First-principles data

Cr1 O4 Zr1 (P1, #1) / hybrid DFT (HSE06) / computed least direct gap 2.47 eV